r2SCAN+rVV10 with HSE06 band edges run on cubic SrTe(100)/hexagonal WSe₂(0001) finished: valence offset (film less substrate) = 0.410 eV, conduction offset (film less substrate) = 1.19 eV
DFT-HSE06 run on CaLuSeS (P4mm, no. 99) finished: energy of formation = -2.02 eV/atom
DFT-r2SCAN run on Pd₂Cu₄Au₃ (C2/m, no. 12) finished: states at the Fermi level = 0.32 per eV per atom
r2SCAN+rVV10 run on La₂Ga₂Se (R-3m, no. 166) finished: colour CIELAB (L*) = 73, colour CIELAB (a*) = 1, colour CIELAB (b*) = 6, colour CIELAB (C*) = 6
r2SCAN with HSE06 band edges run on Cu₃VTe₃S (R3m, no. 160), copper vacancy finished: transition level above valence band (0/-1) = 0.06 eV, transition level below conduction band (0/-1) = 0.99 eV
DFT-HSE06 run on C₉H₁₂N₄O (P-1, no. 2) finished: theoretical least direct gap = 4.76 eV, theoretical band gap with spin-orbit coupling = 4.73 eV
DFT-r2SCAN run on half-Heusler TaRhSn, for T = 300 K finished: lattice thermal conductivity = 19 W/(m K), isotopically pure lattice thermal conductivity = 20 W/(m K), lattice thermal conductivity in 100 nm grains = 10 W/(m K), lattice thermal diffusivity = 9.5 mm²/s, isochoric heat capacity = 2.02 MJ/(m³ K), heat capacity weighted anharmonic linewidth percent of frequency = 0.56
DFT-r2SCAN run on Fe₂Pd₆Ga (C2/m, no. 12) finished: energy of formation = -0.28 eV/atom